Computed values

We ran r²SCAN on trigonal La1 Nb1 O6 Ti1 (P3) and found that its net moment per formula unit is 0.00 μB.

When cubic Hf2 Ir1 Mn1 (Fm-3m) is calculated with GGA-PBEsol, the net moment per formula unit is 0.00 μB.